Computed values

According to DFT (r2SCAN), the Y-Mg-Sn compound YMgSn (I4/mmm) has a worst-axis ρ_0λ of 56.9 ×10⁻¹⁶ Ω m².

At the DFT (r2SCAN) level, CsCl-type AgLi shows a modulus of elasticity in shear of 13.1 GPa, a tensile modulus of 36.0 GPa, a negative ratio of transverse to axial strain of 0.37, a mass density of 6.14 g/cc, a modulus of hydrostatic compression of 46.6 GPa and a universal anisotropy index A^U of 11. In the lab, it shows a density of 5.99 g/cm³ (CsCl type).

At the DFT (r2SCAN) level, the Sc-Au-Zn compound ScAu2Zn4 (P4_2/mnm) shows a formation energy from the elements of -0.4 eV per atom.

At the r²SCAN shifted to the HSE06 gap level, K2Mo2O5(SeO3)2 (Pnma) shows a direct absorption edge (α = 1 μm⁻¹) of 4.08 eV, a theoretical energy difference ΔE (absorption onset minus band gap) of 0.02 eV, a direct absorption edge (α = 10 μm⁻¹) of 4.27 eV, a 589 nm absorption coefficient due to k-conserving transitions of 0.00 per μm and an ideal solar cell efficiency η (thickness L = 0.5 μm, direct absorption) of 0.0 %.

According to r²SCAN + SOC, Hg7Ag2P8Br6 (C2/m) has a spin splitting of the valence band of 0.00 meV, a VB spin-splitting coefficient α of 0.00 eV Å, an energy separation of the spin-split conduction bands of 0.00 meV and a k-linear conduction-band spin-splitting coefficient of 0.00 eV Å.

At the r²SCAN+rVV10 level, NaNbCl6 (P21/c) shows a stiffness matrix element C11 of 23.0 GPa, a stiffness matrix element C12 of 9.0 GPa, a stiffness matrix element C13 of 9.8 GPa, a stiffness matrix element C22 of 27.3 GPa, a stiffness matrix element C23 of 10.4 GPa and a stiffness matrix element C33 of 22.8 GPa.

According to PET-MAD-S 1.6+D3(BJ) (machine-learned potential), Al2Ga6Se5S3 (P3m1) (at 3 GPa) has an average volume per atom of 22 Å³ per atom.

At the r²SCAN+rVV10 level, a-SiAlOx (Si:Al = 70:30) (remark: a learned potential made the glass; this method failed its lab check; its conductivities tend to be low) shows a κ_AF at 100 K of 0.466 W/mK, a κ_AF at 150 K of 0.662 W/mK, a κ_AF at 200 K of 0.800 W/mK, a κ_AF at 250 K of 0.900 W/mK, a κ_AF at 400 K of 1.08 W/mK and a κ_AF at 500 K of 1.14 W/mK.

According to DFT (r2SCAN), Th2O9P2 (Cmce) has a formation energy from the elements of -3.3 eV per atom.

According to hybrid DFT (HSE06), the Ge-C pair (Ge_Ga–C_N) in wurtzite GaN (P6_3mc) has a donor level (+/0) above E_v of 0.16 eV and a donor level (+/0) below E_c of 3.03 eV.

According to r²SCAN+rVV10, PuI2F4 (P-1) has a theoretical band gap of 0.0 eV.

According to r²SCAN+rVV10, PdHgP2O7 (C2/c) has a modulus of elasticity in shear of 25 GPa and a tensile modulus of 63 GPa.

According to r²SCAN+rVV10, Rb2U3Se8 (rubidium uranium selenide) (C2/m) has an energy above hull (E_hull) of 63 meV per atom, an atomization energy per atom of 4.59 eV per atom, a mass density of 5.42 g/cc and a DFT+SOC formation energy of -1.430 eV per atom.

At the DFT (r2SCAN) level, Ti3Ag3S8 (titanium silver sulfide) (R-3m) shows a cell parameter a of 7.185 Å and a cell parameter along the c axis of 18.86 Å.

According to DFT (r2SCAN), SrHfN2 (strontium hafnium nitride) (I-42d) has an effective mass of conduction electrons within the a–b plane of 0.46 m0 and a m_e* along c of 0.38 m0.

At the DD-RSH-CAM level, K replacing Y (K_Y) in cubic Y2O3 (site 8a at 0 0 0) (remark: further charges may be stable) shows a double acceptor level (−/2−) above E_v of 2.48 eV and a double acceptor level (−/2−) below E_c of 4.58 eV.

According to DFT (r2SCAN), ω-Al7Cu2Rh has a 4d-projected electron count per Rh site in the occupied bands of 8.5, a DOS-weighted average of E − E_F over occupied Rh 4d states of -3.92 eV, a 3d-projected electron count per Cu site in the occupied bands of 9.7, a DOS-weighted average of E − E_F over occupied Cu 3d states of -4.31 eV, a 3p-projected electron count per Al site in the occupied bands of 2.2 and a DOS-weighted average of E − E_F over occupied Al 3p states of -4.21 eV.

According to hybrid DFT (HSE06), CSO3ClF3 (P21/c) has a theoretical E_g (direct) of 6.62 eV and a theoretical band gap in the presence of spin-orbit coupling of 6.61 eV.

According to DFT (r2SCAN), BaAgB3S6 (Cc) has a ratio of bulk to shear moduli (K/G) of 2.73, a speed of sound (longitudinal) of 3.55 km/s, a transverse wave speed c_T of 1.76 km/s, an average acoustic velocity of 1.98 km/s, a T_D of 208 K and a κ_ph,min of 0.49 W/mK.

At the r²SCAN+rVV10 with HSE06 band edges level, interstitial Se in Cd3SeS2 (Fdd2) shows a number of unpaired electrons per defect of charge +2 of 0.00, a number of unpaired electrons per defect of charge +1 of 1 and a number of unpaired electrons per defect of charge 0 of 0.00.

According to HSE06 + SOC, B2 AlIr has an equilibrium electron-hole pair density of the undoped crystal at 300 K of 1.7e+21 cm⁻³, an equilibrium electron-hole pair density of the undoped crystal at 600 K of 1.7e+21 cm⁻³ and an equilibrium electron-hole pair density of the undoped crystal at 900 K of 1.8e+21 cm⁻³.

At the hybrid DFT (HSE06) level, La2OBr3 (C2/m) shows a theoretical E_g (direct) of 1.54 eV and a theoretical band gap in the presence of spin-orbit coupling of 1.48 eV.

At the r²SCAN+U level, V3Si2O8 (Pc) (at 600 K) shows a phononic part of the thermal conductivity for heat flow along the crystallographic a axis of 7.1 W/mK, a b-direction phonon thermal conductivity k_ph of 7.1 W/mK and a lattice thermal conductivity along [001] of 7.0 W/mK.

According to DFT (r2SCAN), Th2Ru6C5 (thorium ruthenium carbide) (P4/mbm) has a plasma frequency of 2.86 eV, a Fermi velocity v_F (rms) of 2.83 ×10⁵ m/s, a λ × ρ_0 of 18.8 ×10⁻¹⁶ Ω m², a lowest free-carrier plasma energy of 2.47 eV, a max. plasma freq. of 3.53 eV and a product of resistivity and electron mean free path along the most favourable axis of 13.2 ×10⁻¹⁶ Ω m².